TiHfPb2O6 (space group I4mm) was studied in hybrid DFT (HSE06), where its total magnetic moment per formula unit equals 0.00 μB.
Within DFT (r2SCAN), TaSi (space group P2/c) is found to have a magnetic moment of 0.00 μB/formula unit.
Re2BaB6 (space group Immm) was studied in DFT (r2SCAN), where its net magnetic moment equals 0.00 μB per formula unit.
Within r2SCAN+rVV10, NOClF4 (space group I4cm) is found to have a total magnetic moment of 0.00 μB/formula unit.